We ran r²SCAN with spin–orbit coupling on free holes in Sr₃B₂N₄ [Pm3̄m] and found that its maximum S²σ/τ at room temperature is 11 ×10¹⁰ W/(m K² s), its maximum S²σ/τ at 600 K is 25 ×10¹⁰ W/(m K² s) and its maximum S²σ/τ at 900 K is 34 ×10¹⁰ W/(m K² s). When SbNS₂F₆ [C2/m] (at a pressure of 2 GPa) is calculated with r²SCAN+D3(BJ), the lowest optical-branch frequency at the BZ center (negative for an imaginary mode) is 70.80 cm^-1. We ran r²SCAN on Zr₄IrPt [P4/mcc] (remark: metallic, and in good metals electrons carry most of the heat) and found that its Pugh's ductility index (B/G) is 4.50, its speed of sound (longitudinal) is 4.24 km s⁻¹, its transverse elastic wave velocity v_t is 1.75 km s⁻¹, its v_m is 1.98 km s⁻¹, its Debye temperature (Θ_D) is 217 K and its κ_min is 0.58 W/m-K. We ran HSE06 on Yb on Al's site in amorphous AlN (mean over sites) (remark: this method missed its lab check in oxides; a learned potential made the glass; often inside a band) and found that its 0 → -1 charge transition level above the valence band top, atoms fixed in the relaxed structure of charge state 0 is 3.73 eV and its unrelaxed charge transition level, energy below E_CBM, 0 → -1 in the 0 geometry is -0.22 eV. We ran r²SCAN with spin–orbit coupling on InGaAlSb₃ [Imm2] (remark: The undoped crystal's own electrons and holes change the coefficient by 10 μV/K or more up to 10¹⁸ per cm³ at 600 K and up to 10¹⁹ at 900 K, and the second set's often at heavier doping and lower temperature too. Those values, of which some even have their sign reversed, hang on the gap, and on giving electrons and holes the same relaxation time. r2SCAN usually makes a gap too narrow. HSE06 gives these bands a gap of 0.72 eV) and found that its intrinsic electron or hole concentration at room temperature is 2e+14 per cm³, its intrinsic electron or hole concentration at 600 K is 7.5e+16 per cm³ and its intrinsic electron or hole concentration at 900 K is 1e+18 per cm³. We ran r²SCAN on δ′-SrSiO3 [P21/c] and found that its constant-volume specific heat capacity at 298 K is 0.532 J/g·K. When K₂CdCl₄ [C2/m] is calculated with MACE-MPA-0 (machine-learned potential), the atomic volume is 28.8 Å^3/atom. We ran r²SCAN on BaLaPt2 [P4/mmm] and found that its Ba 5p electron count per atom (filled states) is 5.9, its normalized first moment of the occupied Ba 5p projected density of states about E_F is -14.03 eV, its La 5d electron count per atom (filled states) is 2.2, its normalized first moment of the occupied La 5d projected density of states about E_F is -3.21 eV, its La 4f electron count per atom (filled states) is 0.2 and its normalized first moment of the occupied La 4f projected density of states about E_F is -2.77 eV.